According to r2SCAN, InNi$_2$Er$_2$(010) in Cmmm (outermost layer Er, subsurface Ni and, on the other side, outermost layer In, subsurface Er) has a mean surface energy of 1.29 J/m² and a mean tensile surface stress averaged over directions of 0.7 N/m. According to r2SCAN, ZnIrRhTi(111) in F-43m (outermost layer Ti, subsurface Ir and, on the other side, outermost layer Rh, subsurface Zn) has a mean surface energy of 2.65 J/m² and a mean tensile surface stress averaged over directions of 1.0 N/m.